compound; symmetry; theory; result
chalcopyrite LiInTe₂; -; r²SCAN+rVV10; unit-cell volume (16 atoms) 522.6 Å³
CoCuAl₂; No. 123; PBE; unit-cell volume (4 atoms) 49.52 Å³
Co2Pd2Ni; I4mm; EAM (force field); "unit-cell volume (10 atoms) 127.1 Å³; volume per atom 12.71 Å³"
SrCoSc₂S₆; No. 62; r²SCAN; unit-cell volume (Z = 8) 1634 Å³